r²SCAN + spin-orbit coupling run on AlCrW [P3m1] finished: Cr orbital moment for magnetization along the a axis = -0.022 μ_B
MACE-MPA-0 (machine-learned potential) run on La2PtSe [R-3m] finished: lowest ω_opt(Γ) (< 0 if imaginary) = 71.34 cm^-1
r2SCAN meta-GGA run on ScMg4Ag [P4/mmm] finished: average Bader volume per Sc atom = 19.2 Å^3, average Bader volume per Mg atom = 17.8 Å^3, average Bader volume per Ag atom = 37.1 Å^3
r2SCAN meta-GGA run on CuAl2Cr3S8 [R3m] finished: band center ε_3p − E_VBM of occupied S states = -3.47 eV